Simulation summary

C26H20Eu2N4O18 [P-1] by r2SCAN+rVV10 -> elastic stiffness constant C44 9.5 GPa, elastic stiffness constant C55 8.7 GPa, elastic stiffness constant C66 9.7 GPa, elastic stiffness constant C14 -0.9 GPa, elastic stiffness constant C15 -2.2 GPa, elastic stiffness constant C16 3.2 GPa
C₆H₁₆Cu₂F₄N₂O₆P₂ [P2₁/c] by r2SCAN+rVV10 -> modulus of rigidity (G) 9.6 GPa, Young's modulus E 26.2 GPa, Poisson coefficient 0.36, mass per unit volume 2.29 g/cm^3, K 29.9 GPa, universal anisotropy factor AU 1.4
Fe2 O5 Te1 [P2₁/c] by r2SCAN+U -> average QTAIM charge of Fe 1.94 e, average QTAIM charge of Te 2.39 e, average QTAIM charge of O -1.25 e
Tl (0001)/rock salt-type NbC (001) interface by r2SCAN+rVV10 -> interfacial work of separation 0.94 J/m², min(W_sep, 2γ_metal) 0.94 J/m², interfacial distance 2.78 Å
Ag1 Mg1 Pd2 [C2/m] by HSE06 -> electronic density of states near the Fermi level (within about 0.4 eV) 0.204 states/eV per atom
Rb2C2O4 [Pbam], electrons by HSE06+SOC -> (PF/τ)_max (300 K) 4.7 ×10¹⁰ W/(m K² s), (PF/τ)_max (600 K) 12 ×10¹⁰ W/(m K² s), (PF/τ)_max (900 K) 18 ×10¹⁰ W/(m K² s)
thiospinel Ni2CoS4 [Fd-3m] by r2SCAN -> bare Drude plasma energy 2.73 eV, lowest plasmon excitation energy 21.89 eV, percentage of solar radiation absorbed by an opaque slab 51 %, daylight transmission at 10 nm thickness 28 %, average interband contribution to Im(ε) in the 800–2500 nm range 22
Ge2 Ir1 Rh1 Sr1 [P4/nmm] by r2SCAN -> electric field gradient Vzz at Sr 1.94 ×10²¹ V/m², asymmetry parameter η of the Sr EFG tensor 0.00, Sr NQCC (absolute value) 14.3 MHz, highest Sr NQR frequency 2.39 MHz, asymmetry parameter η of the Rh EFG tensor 0.00
Au1 I2 Rb1 [R-3m] by r2SCAN+rVV10 -> average QTAIM charge of Rb 0.84 e, average QTAIM charge of Au -0.01 e, average QTAIM charge of I -0.41 e
ScCo2 [P63/mmc] by r2SCAN -> total magnetic moment per atom 0.81 μB per atom
B1 In3 Sb4 [I-42m] by r2SCAN -> theoretical energy band gap 0.16 eV
B1 Ni3 Y1 Zn1 [P6/mmm] by r2SCAN -> Fermi-level DOS projected onto Y 4d orbitals (per eV per Y atom) 0.52, Fermi-level DOS projected onto Ni 3d orbitals (per eV per Ni atom) 0.34, Fermi-level DOS projected onto Zn 3d orbitals (per eV per Zn atom) 0.010, Fermi-level DOS projected onto B 2p orbitals (per eV per B atom) 0.26